Calculated properties

1. tetragonal lanthanum ruthenium gallium antimonide La2RuGaSb (space group P4/mmm): GGA-PBEsol computed bandgap energy 0.00 eV
2. monoclinic TeOF2 (space group P21): HSE computed bandgap energy 5.69 eV
3. orthorhombic GaZnAsS (space group Pmn21): DD-RSH-CAM with spin-orbit coupling computed bandgap energy 2.18 eV
4. Sr3Ca2Rh2 (space group C2/m): r²SCAN computed bandgap energy 0.00 eV